DFT results

r2SCAN+U gives TiF2 (space group P-31m) a cell volume V of 117.7 Å³ and a number of atoms in the cell of 9.
r²SCAN predicts that TiP2O7 (space group P21/c) has a cell volume (40 atoms) of 516.0 Å³ and a volume per atom of 12.90 Å³.
PBEsol+D3 gives Ba2AgO2F (space group R-3m) a volume of the conventional unit cell (hexagonal axes) of 393.5 Å³, a number of formula units Z of 3 and a volume per atom of 21.86 Å³.
r²SCAN gives Sr2CuAgAl4Si2 (space group C2) a conventional cell volume of 401.4 Å³, a number of atoms in the cell of 20 and a volume per atom of 20.07 Å³.
MACE-MPA-0 (machine-learned potential) predicts that AgSn (space group P-6m2) has a volume of the unit cell of 45.32 Å³ and a number of atoms in the cell of 2.
r2SCAN+rVV10 predicts that Mg3ZnTe4 (space group Pmm2) has a unit cell volume (8 atoms) of 256.2 Å³ and a volume per atom of 32.02 Å³.
rev-vdW-DF2 predicts that livingstonite (HgSb4S8) has a unit-cell volume (Z = 8) of 2495 Å³.
r2SCAN+rVV10 gives PtInS4 (space group R-3m) a conventional cell volume (hexagonal axes, 18 atoms) of 366.3 Å³.
CHGNet 0.3.0 (machine-learned potential) gives In3AlAs3Sb (space group Pmm2) a volume of the conventional unit cell (8 atoms) of 233.2 Å³.
MACE-MPA-0 (machine-learned potential) gives HfVS4 (space group P-4m2) (remark: doubtful) a cell volume V (6 atoms) of 109.7 Å³.
GGA-PBEsol predicts that Ru2Rh2Co5 (space group Imm2) has a unit cell volume of 210.3 Å³ and a number of atoms in the cell of 18.
PBE+D3(BJ) gives SnPtS4 (space group P2/m) a volume of the conventional unit cell of 120.4 Å³ and a number of atoms in the cell of 6.
r²SCAN gives Mg6Rh2Ag (space group P4_2/mnm) a unit cell volume of 311.9 Å³, a number of formula units Z of 2 and a volume per atom of 17.33 Å³.
r2SCAN+rVV10 gives Er2CTe (space group R-3m) a conventional cell volume (hexagonal axes, 12 atoms) of 254.8 Å³.
DFT-LDA predicts that ScAl5N6 (space group R32) has a unit cell volume (hexagonal axes, 36 atoms) of 363.4 Å³ and a volume per atom of 10.09 Å³.
r²SCAN predicts that Cu6Al (space group R-3m) has a unit cell volume (hexagonal axes, Z = 3) of 251.2 Å³ and a volume per atom of 11.96 Å³.